At the r2SCAN+rVV10 level, amorphous Si79N11C10 at 2.364 g/cm³ (remark: a learned potential made the glass) shows a harmonic heat capacity (500 K) of 0.882 J/(g K) and a harmonic heat capacity (600 K) of 0.914 J/(g K).
At the r2SCAN+rVV10 level, melt-quenched amorphous Hf0.46Al0.25Zr0.17Si0.12O1.875 (remark: a learned potential made the glass) shows a harmonic heat capacity (500 K) of 0.451 J/(g K) and a harmonic heat capacity (600 K) of 0.469 J/(g K).
At the r2SCAN+rVV10 level, melt-quenched amorphous In0.85Sn0.15O1.57 (remark: a learned potential made the glass) shows a harmonic heat capacity (100 K) of 0.162 J/(g K), a harmonic heat capacity (150 K) of 0.236 J/(g K), a harmonic heat capacity (200 K) of 0.292 J/(g K), a harmonic heat capacity (250 K) of 0.333 J/(g K), a harmonic heat capacity (300 K) of 0.361 J/(g K) and a harmonic heat capacity (400 K) of 0.397 J/(g K).
According to r2SCAN+rVV10, amorphous Si90H10 at 2.199 g/cm³ (remark: a learned potential made the glass) has a harmonic heat capacity (100 K) of 0.306 J/(g K), a harmonic heat capacity (150 K) of 0.475 J/(g K), a harmonic heat capacity (200 K) of 0.603 J/(g K), a harmonic heat capacity (250 K) of 0.693 J/(g K), a harmonic heat capacity (300 K) of 0.755 J/(g K) and a harmonic heat capacity (400 K) of 0.830 J/(g K).
According to r2SCAN+rVV10, melt-quenched amorphous HfAlOxNy (Hf:Al = 88:12, O:N = 59:41) (remark: a learned potential made the glass) has a harmonic heat capacity (100 K) of 0.112 J/(g K), a harmonic heat capacity (150 K) of 0.164 J/(g K), a harmonic heat capacity (200 K) of 0.206 J/(g K), a harmonic heat capacity (250 K) of 0.238 J/(g K), a harmonic heat capacity (300 K) of 0.263 J/(g K) and a harmonic heat capacity (400 K) of 0.294 J/(g K).
At the r2SCAN+rVV10 level, melt-quenched amorphous (SiO2)0.634(SrO)0.366 (remark: a learned potential made the glass) shows a harmonic heat capacity (100 K) of 0.252 J/(g K), a harmonic heat capacity (150 K) of 0.363 J/(g K), a harmonic heat capacity (200 K) of 0.449 J/(g K), a harmonic heat capacity (250 K) of 0.519 J/(g K), a harmonic heat capacity (300 K) of 0.575 J/(g K) and a harmonic heat capacity (400 K) of 0.659 J/(g K).
According to r2SCAN+rVV10, melt-quenched amorphous As6Ga30Te64 (remark: a learned potential made the glass) has a harmonic heat capacity (100 K) of 0.180 J/(g K), a harmonic heat capacity (150 K) of 0.205 J/(g K), a harmonic heat capacity (200 K) of 0.216 J/(g K), a harmonic heat capacity (250 K) of 0.222 J/(g K), a harmonic heat capacity (300 K) of 0.225 J/(g K) and a harmonic heat capacity (400 K) of 0.229 J/(g K).
At the r2SCAN level, a-W76Zn24 (remark: a learned potential made the glass; some cells are partly ordered) shows a harmonic heat capacity (500 K) of 0.158 J/(g K) and a harmonic heat capacity (600 K) of 0.158 J/(g K).